DFT results

Calculations on rhombohedral AgZn (R-3m) with MACE-MPA-0 (machine-learned potential) yield a volume of the unit cell (hexagonal axes) of 98.56 Å³, a number of atoms in the cell of 6 and a volume per atom of 16.43 Å³.
With BEEF-vdW, we obtain for monoclinic HfLi₄Hg (C2/m) (remark: doubtful: it relaxed to a cell whose proportions differ from the given one's by over 8%) a volume of the unit cell (Z = 2) of 222.1 Å³.